Compound  Symmetry  Case  Theory  Remark  Result
In5N3As2  C2  -  PET-OMAD-S (machine-learned potential)  -  bulk modulus B 91 GPa
Bi₆SeO₁₂  R3̄  O self-interstitial (Oᵢ)  HSE06  -  trap level Et − Ev (2+/+) 0.76 eV; trap depth Ec − Et (2+/+) 2.26 eV; trap level Et − Ev (+/0) 0.95 eV; trap depth Ec − Et (+/0) 2.07 eV; trap level Et − Ev (0/-) 1.08 eV; trap depth Ec − Et (0/-) 1.95 eV
Y₄Au₃Al  Pmm2  -  r2SCAN  -  shortest Au–Al bond length 2.83 Å; shortest Y–Au bond length 2.97 Å
MgZn₂O₃  Imm2  Cl substituting for O (Cl(O)), Wyckoff 4d, x = 0, y = 0.17, z = 0.75  HSE06  -  trap level Et − Ev (+/0) 3.14 eV; trap depth Ec − Et (+/0) 0.06 eV
β-K2SO4-type Rb₂MoO₄  -  -  r2SCAN  -  Vzz(Mo) -1.71 ×10²¹ V/m²; EFG asymmetry parameter η at the Mo site 0.81; absolute value of eQV_zz/h at the molybdenum nucleus 0.907 MHz; frequency of the uppermost Mo NQR line 0.247 MHz
gamma′-Co₄N  -  (310) face  r2SCAN  -  work function φ 4.46 eV
BaSr5Ni2O8  C2  -  PBEsol  -  formation energy per atom -2.25 eV/atom
Hf2TiNbN  P4/mmm  -  r2SCAN  -  Vzz(Hf) -21.5 ×10²¹ V/m²; EFG asymmetry parameter η at the Hf site 0.00; absolute value of eQV_zz/h at the hafnium nucleus 1755 MHz; frequency of the uppermost Hf NQR line 376 MHz; Vzz(Ti) -8.17 ×10²¹ V/m²; EFG asymmetry parameter η at the Ti site 0.00
CaMgAsI  P3̄m1  -  r2SCAN+rVV10  -  computed band gap 2.22 eV
Ba2LaRuO6  R-3  As substituting for O, 1 in 18  HSE06  not the ground state; doubtful: the run may have ended in a false, metastable or unconverged electronic or spin state  substitution energy E_sub 5.13 eV
K2NaMnCl6  I4/m  -  r2SCAN + spin-orbit coupling  -  magnetocrystalline anisotropy energy per unit volume 0.26 MJ/m³; E_MCA 0.41 meV per magnetic atom; magnetic polarization J (spin only) 0.19 T
HoTe₃  Cmcm  -  r2SCAN + spin-orbit coupling  The undoped crystal's own electrons and holes change the coefficient by 10 μV/K or more up to 10²¹ per cm³ at 300 K, up to 10²¹ at 600 K and up to 10²¹ at 900 K, and the second set's often at heavier doping and lower temperature too. Those values, of which some even have their sign reversed, hang on the overlap, and on giving electrons and holes the same relaxation time. r2SCAN can close a real gap  σc/τ (undoped, 300 K) 1100 ×10¹⁸ per Ω m s; σc/τ (undoped, 600 K) 1100 ×10¹⁸ per Ω m s; σc/τ (undoped, 900 K) 1100 ×10¹⁸ per Ω m s
LiB3N  P-3m1  -  HSE06  -  computed band gap 3.07 eV
Ba₂PtAu₃Ga₄  P4̄m2  -  r2SCAN  -  formation energy per atom -0.68 eV/atom
Sc₅Pt₂Sb  I4/mcm  -  r2SCAN  -  electron count per formula unit in the interstitial region 0.19
FeSO₄  C2/c  cell parameters taken from CuSO₄  WC  -  magnetic moment per atom 0.67 Bohr magnetons per atom
AgRhF5  C2/c  -  r2SCAN  -  Pugh ratio (K/G) 2.76; longitudinal sound velocity 3.11 km s⁻¹; S-wave velocity VS 1.54 km s⁻¹; average acoustic velocity 1.73 km s⁻¹; θD 214 K; minimum lattice thermal conductivity κ_min 0.59 W m-1 K-1
NbPd₉Ag₂  P4/mmm  neutral Ag on the Pd site (Ag(Pd)) (site 2 of 4), cell size N_atoms = 24  HISS  -  average DOS within approximately ±0.4 eV of the Fermi level 0.381 states/eV per atom
Ba₂AgZn₃  Cm  -  r2SCAN  -  PDOS(EF) of barium 5d orbitals per eV per atom of Ba 1.19; PDOS(EF) of silver 4d orbitals per eV per atom of Ag 0.040; PDOS(EF) of zinc 3d orbitals per eV per atom of Zn 0.007
C₆H₁₄ClGdN₁₀O₇  P1̄  -  r2SCAN+rVV10  -  average Gd Bader charge 2.31 e; average C Bader charge 1.25 e; average O Bader charge -1.27 e; average N Bader charge -0.63 e; average H Bader charge 0.44 e; average Cl Bader charge -0.76 e
RbSbF₄  Ama2  -  HSE06  -  computed band gap 5.85 eV
Sr₂CaAg₃Sn₄  P4̄m2  -  r2SCAN  -  occupation n_4d per Ag atom 9.8; centroid of the occupied Ag 4d PDOS (EF = 0) -4.91 eV; occupation n_5s per Sn atom 1.6; centroid of the occupied Sn 5s PDOS (EF = 0) -7.03 eV; occupation n_5p per Sn atom 3.4; centroid of the occupied Sn 5p PDOS (EF = 0) -1.97 eV
ZrMo₂O₈  C2/m  Cl substituting for O (Cl(O)), 4i position, fractional coordinates 0.39, 0, 0.63  r2SCAN+rVV10 with HSE06 band edges  -  PL FWHM (300 K, hole capture, initial charge 0) 0.70 eV
Ti₂CoRhSb₂  Pm  -  r2SCAN shifted to the HSE06 gap  -  589 nm index of refraction with vibration direction nearly normal to (001) 6.34; refractive index n along [010] at λ = 589 nm 6.33; index of refraction at 3° to the a-axis for a wavelength of 589 nm 6.39